Calculated properties

At the DFT (r2SCAN) level, Au2Mg3PtY3 in P-62m, No. 189 shows a states at the Fermi level per eV per atom of its element (Y 4d) of 1.42, a states at the Fermi level per eV per atom of its element (Pt 5d) of 0.19 and a states at the Fermi level per eV per atom of its element (Au 5d) of 0.070.

At the DFT (r2SCAN) level, AlGeY2 in Amm2, No. 38 shows an elastic constant (C11) of 159 GPa, an elastic constant (C12) of 51.2 GPa, an elastic constant (C13) of 28.0 GPa, an elastic constant (C22) of 122 GPa, an elastic constant (C23) of 43.6 GPa and an elastic constant (C33) of 166 GPa.

According to r2SCAN+rVV10, the P-6m2 ZrTe (10-11)/Pn-3m Cu2O (110) interface (remark: this method failed a lab check: work of separation) has a work of separation of 3.41 J/m².

According to hybrid DFT (HSE06), the S_O-Al_Si associate in α-quartz O2Si has a transition level above valence band (+2/+1) of 1.61 eV, a transition level below conduction band (+2/+1) of 6.17 eV, a transition level above valence band (+1/0) of 1.80 eV, a transition level below conduction band (+1/0) of 5.98 eV, a transition level above valence band (0/-1) of 3.01 eV and a transition level below conduction band (0/-1) of 4.77 eV.